First-principles data

Calculations on YInGa4N6 (Cm) with SevenNet-l3i5 (machine-learned potential) yield a volume of the unit cell (24 atoms) of 319.1 Å³.

With optB88-vdW, we obtain for BeAu2 (I4/mmm) a unit cell volume (Z = 2) of 87.20 Å³ and a volume per atom of 14.53 Å³.

Calculations on WVGe2Si2 (Cm) with DFT (r2SCAN) yield a cell volume V (Z = 2) of 166.5 Å³ and a volume per atom of 13.88 Å³.

Calculations on GePb3C3Sn (Pmm2) with DFT-LDA yield a unit cell volume of 152.6 Å³ and a number of formula units Z of 1.